* monoclinic C<sub>6</sub>H<sub>6</sub>AgNO<sub>3</sub>S (P2<sub>1</sub>/c, No. 14): r²SCAN+rVV10 elastic constant (C11) 53.9 GPa, elastic constant (C12) 24.1 GPa, elastic constant (C13) 20.6 GPa, elastic constant (C22) 36.1 GPa, elastic constant (C23) 21.7 GPa, elastic constant (C33) 30.6 GPa
* monoclinic NaZn(CO<sub>3</sub>)(OH) (Pc, No. 7): r²SCAN elastic constant (C44) 26.6 GPa, elastic constant (C55) 12.2 GPa, elastic constant (C66) 17.8 GPa, elastic constant (C15) -1.2 GPa, elastic constant (C25) 0.8 GPa, elastic constant (C35) -0.8 GPa
* rhombohedral As<sub>2</sub>CdK<sub>2</sub>Rb<sub>2</sub> (R-3m, No. 166): r²SCAN+rVV10 elastic constant (C11) 27.2 GPa, elastic constant (C12) 9.7 GPa, elastic constant (C13) 8.9 GPa, elastic constant (C33) 38.6 GPa, elastic constant (C44) 3.8 GPa, elastic constant (C14) -1.2 GPa
* AgSn4Se5 (I4/m): r²SCAN+rVV10 elastic constant (C16) 10.4 GPa
* triclinic ErNaP<sub>2</sub>S<sub>6</sub> (P-1, No. 2): r²SCAN elastic constant (C45) -0.4 GPa, elastic constant (C46) 0.1 GPa, elastic constant (C56) -3.1 GPa
* monoclinic Ag<sub>6</sub>S<sub>2</sub>Se (C2/m, No. 12): r²SCAN (remark: elastically unstable) elastic constant (C11) 61.9 GPa, elastic constant (C12) 35.7 GPa, elastic constant (C13) 34.1 GPa, elastic constant (C22) 54.1 GPa, elastic constant (C23) 16.7 GPa, elastic constant (C33) 47.7 GPa
* Sr2ZrVO6 (P21/c): r²SCAN+U elastic constant (C44) 82.5 GPa, elastic constant (C55) 84.7 GPa, elastic constant (C66) 69.4 GPa, elastic constant (C15) 8.7 GPa, elastic constant (C25) -2.7 GPa, elastic constant (C35) 2.4 GPa
* trigonal C<sub>3</sub>Hf<sub>2</sub>Nb (P-3m1, No. 164): r²SCAN elastic constant (C11) 541 GPa, elastic constant (C12) 128 GPa, elastic constant (C13) 138 GPa, elastic constant (C33) 530 GPa, elastic constant (C44) 217 GPa, elastic constant (C14) 17.0 GPa
* monoclinic Au<sub>6</sub>Ni (C2/m, No. 12): r²SCAN (remark: elastically unstable) elastic constant (C11) 198 GPa, elastic constant (C12) 106 GPa, elastic constant (C13) 134 GPa, elastic constant (C22) 194 GPa, elastic constant (C23) 96.1 GPa, elastic constant (C33) 205 GPa
* BaCaGa2Si2 (P63/mmc): r²SCAN elastic constant (C11) 142 GPa, elastic constant (C12) 37.3 GPa, elastic constant (C13) 22.1 GPa, elastic constant (C33) 80.6 GPa, elastic constant (C44) 39.3 GPa
* monoclinic Co<sub>4</sub>Ni<sub>8</sub>Pt (C2/m, No. 12): r²SCAN elastic constant (C44) 145 GPa, elastic constant (C55) 84.4 GPa, elastic constant (C66) 150 GPa, elastic constant (C15) 29.7 GPa, elastic constant (C25) -7.1 GPa, elastic constant (C35) -36.5 GPa
* monoclinic In<sub>2</sub>Mg<sub>3</sub>Sr<sub>2</sub> (C2/m, No. 12): r²SCAN elastic constant (C44) 23.6 GPa, elastic constant (C55) 12.2 GPa, elastic constant (C66) 24.1 GPa, elastic constant (C15) 1.6 GPa, elastic constant (C25) -6.2 GPa, elastic constant (C35) 5.9 GPa